First-principles data

DFT (PBEsol) predicts that tetragonal PtLaGe (space group I4₁md) has a London penetration depth without defects of 93 nm and a coherence length without defects of 53 nm.